DFT results

Compound; Space group; Case; Theory; Orbital magnetic moment of the most magnetic element [μ_B]; Strain energy [meV atom⁻¹]; Average in-plane stress (tensile positive) [GPa]
NbMnRuGa; No. 216; -3% (001) biaxial strain; DFT-LDA; 0.032; 24.90; -9.436